- HgBeTe2 (mercury beryllium telluride) in I-42d, tetragonal: r2SCAN+rVV10, harmonic first phonon band gap edge ratio from r2SCAN (upper/lower, 1 when there is no gap) 2.57, r2SCAN zero-point vibrational energy 33.0 meV atom⁻¹, vibrational contribution to the entropy at 298 K using the r²SCAN functional 158.0 J/(mol K)
- Li(O2)4 in R-3m, rhombohedral: r2SCAN+rVV10 Cv (T = 50 K) 47.7 J/(mol K), Cv (T = 100 K) 109.8 J/(mol K), Cv (T = 200 K) 161.1 J/(mol K), Cv (T = 298 K) 178.2 J/(mol K), Cv (T = 600 K) 201.6 J/(mol K), Cv (T = 1000 K) 213.3 J/(mol K)
- Dy-Hg-Ga compound DyHgGa in P6_3mc, hexagonal: r2SCAN, harmonic, at constant volume harmonic heat capacity at 298 K by r2SCAN 72.9 J/(mol K)
- molybdenum diselenide (MoSe2) in P2_1/m, monoclinic: PBEsol+DMFT Sommerfeld coefficient γ 1.224 mJ/(mol K²)
- Pd-In compound Pd3In in Pm-3m, cubic, uniaxially strained by +0.8% along [110]: PBEsol+DMFT Sommerfeld coefficient γ 4.756 mJ/(mol K²)
- TaMoN2 (tantalum molybdenum nitride) in P-3m1, trigonal, (11-20) surface plane, 4.3 Å thick film: PBEsol+DMFT Sommerfeld coefficient γ 7.488 mJ/(mol K²)
- Ni-Au-Sn compound Ni9AuSn2 in P4/mmm, tetragonal: PBEsol+DMFT Sommerfeld coefficient γ 72.08 mJ/(mol K²)
- Ru-Pt compound RuPt in Pm-3m, cubic: PBEsol+DMFT Sommerfeld coefficient γ 8.602 mJ/(mol K²)
- Sc14HfAl in Amm2: DFT (r2SCAN) E_hull 80 meV atom⁻¹, cohesive energy 4.14 eV atom⁻¹, DOS at EF 0.95 per eV per atom, bare electronic specific heat coefficient γ 36.0 mJ/(mol K²), mass density 3.61 g/cm³, SOC-corrected formation energy 0.004 eV atom⁻¹
- double perovskite strontium aluminum tantalate (Sr2AlTaO6) in Fm-3m, cubic: DFT (r2SCAN) Cv (T = 50 K) 32 J/(mol K), Cv (T = 100 K) 85 J/(mol K), Cv (T = 200 K) 155 J/(mol K), Cv (T = 298 K) 192 J/(mol K), Cv (T = 600 K) 231 J/(mol K), Cv (T = 1000 K) 242 J/(mol K)
- BaSrMgWO6 in F-43m: r2SCAN, harmonic first phonon band gap edge ratio from r2SCAN (upper/lower, 1 when there is no gap) 1.09, r2SCAN zero-point vibrational energy 60.4 meV atom⁻¹, vibrational contribution to the entropy at 298 K using the r²SCAN functional 229 J/(mol K)
- Sr-Au-In compound SrAu4In4 in P4_2/nmc, tetragonal: DFT (r2SCAN) E_hull 59 meV atom⁻¹, cohesive energy 3.23 eV atom⁻¹, DOS at EF 0.38 per eV per atom, bare electronic specific heat coefficient γ 8.10 mJ/(mol K²), mass density 10.18 g/cm³, SOC-corrected formation energy -0.449 eV atom⁻¹